Simulation summary

Compound; Space group; Method; Remark; Bulk modulus B_0 [GPa]
cubic Mn2FeGa; F-43m; HSE06; doubtful; 75